Calculated properties

Within r2SCAN with HSE06 band edges, a Ba vacancy (V_Ba) in BaLa2ZnO5 (space group I4/mcm, no. 140) (remark: further charges may be stable) is found to have a ZPL of the conduction-band-to-defect transition (initial charge state -1) of 4.03 eV, a lattice relaxation energy for electron capture by the -1 charge state of 1.02 eV, a mean phonon energy ħω for electron capture at q = -1 of 39 meV, a Huang–Rhys factor S (lower bound, electron capture, q = -1) of 26.4, a classical energy barrier to non-radiative electron capture by the defect in charge state -1 of 2.23 eV and an emission peak energy for radiative electron capture in charge state -1 of 3.01 eV.
Substitutional Si on the Al site (Si_Al) in ordered AgGa0.5Al0.5Te2 (space group I-4, no. 82) was studied in r2SCAN+rVV10 with HSE06 band edges (remark: further charges may be stable), where its E_ZPL (hole capture, initial charge -1) equals 1.15 eV, its structural relaxation energy after a defect of charge -1 captures a hole equals 0.65 eV, its luminescence band maximum for radiative capture of a hole by the defect with charge -1 equals 0.50 eV and its PL band width W(300 K) for hole capture by the -1 state equals 0.43 eV.
Within r2SCAN+rVV10 with HSE06 band edges, O on Sb's site in CdAlSbS (space group R3m) is found to have an E_ZPL (hole capture, initial charge -1) of 0.75 eV and a classical NMP hole-capture barrier (initial charge state -1) of 0.01 eV.
Substitutional P on the S site (P_S) in B1 barium monosulfide was studied in r2SCAN+rVV10 with HSE06 band edges (remark: further charges may be stable), where its E_ZPL (hole capture, initial charge -1) equals 1.69 eV, its structural relaxation energy after a defect of charge -1 captures a hole equals 0.47 eV, its mean phonon energy ħω for hole capture at q = -1 equals 21 meV, its HR factor S, lower limit (h⁺ capture, charge state -1) equals 22.3, its classical NMP hole-capture barrier (initial charge state -1) equals 0.79 eV and its luminescence band maximum for radiative capture of a hole by the defect with charge -1 equals 1.22 eV.
Within r2SCAN with HSE06 band edges, substitutional Cr on the Zn site (Cr_Zn) in Cu2ZnIn2S5 (space group Cm, no. 8) is found to have a ZPL of the conduction-band-to-defect transition (initial charge state +1) of 0.70 eV, a lattice relaxation energy for electron capture by the +1 charge state of 0.15 eV, a mean phonon energy ħω for electron capture at q = +1 of 34 meV, a Huang–Rhys factor S (lower bound, electron capture, q = +1) of 4.4, a classical energy barrier to non-radiative electron capture by the defect in charge state +1 of 0.49 eV and an emission peak energy for radiative electron capture in charge state +1 of 0.54 eV.
An O vacancy (V_O) in Ba2Sn3O8 (space group C2/m, no. 12) (8j, frac. coords. 0.09 0.22 0.89) was studied in r2SCAN with HSE06 band edges (remark: further charges may be stable), where its E_ZPL (hole capture, initial charge 0) equals 2.32 eV, its structural relaxation energy after a defect of charge 0 captures a hole equals 1.31 eV, its mean phonon energy ħω for hole capture at q = 0 equals 37 meV, its HR factor S, lower limit (h⁺ capture, charge state 0) equals 35.0, its classical NMP hole-capture barrier (initial charge state 0) equals 0.20 eV and its luminescence band maximum for radiative capture of a hole by the defect with charge 0 equals 1.01 eV.
Substitutional Er on the La site (Er_La) in double perovskite La2MgGeO6 was studied in r2SCAN with HSE06 band edges, where its ZPL of the conduction-band-to-defect transition (initial charge state +1) equals 5.33 eV, its lattice relaxation energy for electron capture by the +1 charge state equals 1.35 eV, its mean phonon energy ħω for electron capture at q = +1 equals 56 meV, its Huang–Rhys factor S (lower bound, electron capture, q = +1) equals 23.9, its classical energy barrier to non-radiative electron capture by the defect in charge state +1 equals 2.93 eV and its emission peak energy for radiative electron capture in charge state +1 equals 3.98 eV.
A Se vacancy (V_Se) in YBO2Se (space group Cmc21, no. 36) was studied in r2SCAN with HSE06 band edges (remark: further charges may be stable), where its ZPL of the conduction-band-to-defect transition (initial charge state +2) equals 1.74 eV, its lattice relaxation energy for electron capture by the +2 charge state equals 0.63 eV, its mean phonon energy ħω for electron capture at q = +2 equals 32 meV, its Huang–Rhys factor S (lower bound, electron capture, q = +2) equals 19.7, its classical energy barrier to non-radiative electron capture by the defect in charge state +2 equals 0.49 eV and its emission peak energy for radiative electron capture in charge state +2 equals 1.11 eV.
Substitutional Y on the Si site (Y_Si) in alpha-trisilicon tetranitride (6c (0.08, 0.51, 0)) was studied in r2SCAN with HSE06 band edges, where its ZPL of the conduction-band-to-defect transition (initial charge state 0) equals 4.36 eV, its lattice relaxation energy for electron capture by the 0 charge state equals 1.57 eV, its emission peak energy for radiative electron capture in charge state 0 equals 2.80 eV and its PL band width W(300 K) for electron capture by the 0 state equals 0.83 eV.
Within r2SCAN with HSE06 band edges, substitutional Ge on the B site (Ge_B) in alpha-trilithium borate (remark: further charges may be stable) is found to have an E_ZPL (hole capture, initial charge -1) of 4.02 eV, a structural relaxation energy after a defect of charge -1 captures a hole of 1.45 eV, a mean phonon energy ħω for hole capture at q = -1 of 73 meV, a HR factor S, lower limit (h⁺ capture, charge state -1) of 19.9 and a luminescence band maximum for radiative capture of a hole by the defect with charge -1 of 2.56 eV.
Within r2SCAN with HSE06 band edges, substitutional F on the O site (F_O) in TiSn3O8 (space group Immm, no. 71) (Wyck. pos. 8m, x/a = 0.24, y/b = 0, z/c = 0.19) (remark: further charges may be stable) is found to have an E_ZPL (hole capture, initial charge 0) of 3.04 eV, a structural relaxation energy after a defect of charge 0 captures a hole of 0.80 eV, a mean phonon energy ħω for hole capture at q = 0 of 76 meV, a HR factor S, lower limit (h⁺ capture, charge state 0) of 10.4, a classical NMP hole-capture barrier (initial charge state 0) of 1.58 eV and a luminescence band maximum for radiative capture of a hole by the defect with charge 0 of 2.25 eV.
Within r2SCAN with HSE06 band edges, substitutional Fe on the Ga site (Fe_Ga) in IGZO (space group R3m, no. 160) is found to have a ZPL of the conduction-band-to-defect transition (initial charge state +1) of 1.64 eV, a lattice relaxation energy for electron capture by the +1 charge state of 0.89 eV, a mean phonon energy ħω for electron capture at q = +1 of 79 meV, a Huang–Rhys factor S (lower bound, electron capture, q = +1) of 11.2, a classical energy barrier to non-radiative electron capture by the defect in charge state +1 of 0.16 eV and an emission peak energy for radiative electron capture in charge state +1 of 0.76 eV.
Substitutional Sb on the Ge site (Sb_Ge) in La3CuGeS7 (space group P63, no. 173) was studied in r2SCAN with HSE06 band edges, where its E_ZPL (hole capture, initial charge 0) equals 1.59 eV, its structural relaxation energy after a defect of charge 0 captures a hole equals 0.50 eV, its mean phonon energy ħω for hole capture at q = 0 equals 32 meV, its HR factor S, lower limit (h⁺ capture, charge state 0) equals 15.5, its classical NMP hole-capture barrier (initial charge state 0) equals 0.60 eV and its luminescence band maximum for radiative capture of a hole by the defect with charge 0 equals 1.09 eV.
Within r2SCAN with HSE06 band edges, a Ge interstitial (Ge_i) in Hf3GeO8 (space group P-43m, no. 215) is found to have an E_ZPL (hole capture, initial charge -1) of 3.99 eV, a structural relaxation energy after a defect of charge -1 captures a hole of 1.30 eV, a luminescence band maximum for radiative capture of a hole by the defect with charge -1 of 2.68 eV and a PL band width W(300 K) for hole capture by the -1 state of 0.68 eV.
Mg on Tb's site in Sr2TbAlSe5 (space group Cmc21) was studied in r2SCAN+rVV10 with HSE06 band edges, where its ZPL of the conduction-band-to-defect transition (initial charge state 0) equals 1.99 eV, its lattice relaxation energy for electron capture by the 0 charge state equals 0.56 eV, its mean phonon energy ħω for electron capture at q = 0 equals 19 meV, its Huang–Rhys factor S (lower bound, electron capture, q = 0) equals 29.5, its classical energy barrier to non-radiative electron capture by the defect in charge state 0 equals 0.93 eV and its emission peak energy for radiative electron capture in charge state 0 equals 1.44 eV.
Within r2SCAN with HSE06 band edges, substitutional Sc on the Mg site (Sc_Mg) in rocksalt magnesium selenide (remark: further charges may be stable) is found to have an E_ZPL (hole capture, initial charge 0) of 2.15 eV, a structural relaxation energy after a defect of charge 0 captures a hole of 0.40 eV, a mean phonon energy ħω for hole capture at q = 0 of 32 meV, a HR factor S, lower limit (h⁺ capture, charge state 0) of 12.7, a classical NMP hole-capture barrier (initial charge state 0) of 1.88 eV and a luminescence band maximum for radiative capture of a hole by the defect with charge 0 of 1.74 eV.
Substitutional Br on the Te site (Br_Te) in barium tritelluride (space group P-421m, no. 113) (Wyck. 4e, frac. coords [0.2, 0.7, 0.5]) was studied in r2SCAN+rVV10 with HSE06 band edges, where its E_ZPL (hole capture, initial charge 0) equals 0.88 eV, its structural relaxation energy after a defect of charge 0 captures a hole equals 0.42 eV, its mean phonon energy ħω for hole capture at q = 0 equals 8 meV, its HR factor S, lower limit (h⁺ capture, charge state 0) equals 53.8, its classical NMP hole-capture barrier (initial charge state 0) equals 0.13 eV and its luminescence band maximum for radiative capture of a hole by the defect with charge 0 equals 0.46 eV.
Substitutional Cr on the Sc site (Cr_Sc) in orthorhombic perovskite scandium orthoaluminate was studied in r2SCAN with HSE06 band edges, where its E_ZPL (hole capture, initial charge -1) equals 4.30 eV, its structural relaxation energy after a defect of charge -1 captures a hole equals 1.28 eV, its mean phonon energy ħω for hole capture at q = -1 equals 61 meV, its HR factor S, lower limit (h⁺ capture, charge state -1) equals 21.1, its classical NMP hole-capture barrier (initial charge state -1) equals 1.77 eV and its luminescence band maximum for radiative capture of a hole by the defect with charge -1 equals 3.02 eV.
A Te antisite on the Si site (Te_Si) in Cu2SiTe3 (space group Cc, no. 9) was studied in r2SCAN+rVV10 with HSE06 band edges (remark: further charges may be stable), where its E_ZPL (hole capture, initial charge -1) equals 0.52 eV, its structural relaxation energy after a defect of charge -1 captures a hole equals 0.12 eV, its mean phonon energy ħω for hole capture at q = -1 equals 9 meV, its HR factor S, lower limit (h⁺ capture, charge state -1) equals 13.1, its classical NMP hole-capture barrier (initial charge state -1) equals 0.36 eV and its luminescence band maximum for radiative capture of a hole by the defect with charge -1 equals 0.41 eV.
An Al vacancy (V_Al) in defect chalcopyrite zinc aluminum telluride (site multiplicity 2, Wyckoff letter b, coordinates 0, 0, 0.5) was studied in r2SCAN+rVV10 with HSE06 band edges (remark: further charges may be stable), where its ZPL of the conduction-band-to-defect transition (initial charge state -2) equals 0.82 eV, its lattice relaxation energy for electron capture by the -2 charge state equals 0.22 eV, its mean phonon energy ħω for electron capture at q = -2 equals 25 meV, its Huang–Rhys factor S (lower bound, electron capture, q = -2) equals 8.8, its classical energy barrier to non-radiative electron capture by the defect in charge state -2 equals 0.42 eV and its emission peak energy for radiative electron capture in charge state -2 equals 0.61 eV.
Within r2SCAN with HSE06 band edges, a P antisite on the Ge site (P_Ge) in chalcopyrite cadmium germanium diphosphide is found to have an E_ZPL (hole capture, initial charge 0) of 1.45 eV, a structural relaxation energy after a defect of charge 0 captures a hole of 0.41 eV, a mean phonon energy ħω for hole capture at q = 0 of 26 meV, a HR factor S, lower limit (h⁺ capture, charge state 0) of 15.5, a classical NMP hole-capture barrier (initial charge state 0) of 0.67 eV and a luminescence band maximum for radiative capture of a hole by the defect with charge 0 of 1.05 eV.
Substitutional S on the As site (S_As) in IrSbAs (space group P21/c, no. 14) was studied in r2SCAN with HSE06 band edges (remark: further charges may be stable), where its E_ZPL (hole capture, initial charge -1) equals 0.93 eV, its structural relaxation energy after a defect of charge -1 captures a hole equals 0.26 eV, its mean phonon energy ħω for hole capture at q = -1 equals 18 meV, its HR factor S, lower limit (h⁺ capture, charge state -1) equals 14.8, its classical NMP hole-capture barrier (initial charge state -1) equals 0.43 eV and its luminescence band maximum for radiative capture of a hole by the defect with charge -1 equals 0.67 eV.
O vacancy in θ-Al2O3 (space group C2/m) (site 4i at 0.16 0 0.61) was studied in r2SCAN with HSE06 band edges (remark: further charges may be stable), where its E_ZPL (hole capture, initial charge 0) equals 3.41 eV, its structural relaxation energy after a defect of charge 0 captures a hole equals 1.64 eV, its mean phonon energy ħω for hole capture at q = 0 equals 67 meV, its HR factor S, lower limit (h⁺ capture, charge state 0) equals 24.4, its classical NMP hole-capture barrier (initial charge state 0) equals 0.48 eV and its luminescence band maximum for radiative capture of a hole by the defect with charge 0 equals 1.77 eV.
An As vacancy (V_As) in BaZn2(AsO4)2 (space group P21/c, no. 14) (Wyck. 4e, frac. coords [0.06, 0.09, 0.74]) was studied in r2SCAN with HSE06 band edges, where its ZPL of the conduction-band-to-defect transition (initial charge state +1) equals 2.76 eV, its lattice relaxation energy for electron capture by the +1 charge state equals 1.77 eV, its emission peak energy for radiative electron capture in charge state +1 equals 0.99 eV and its PL band width W(300 K) for electron capture by the +1 state equals 0.84 eV.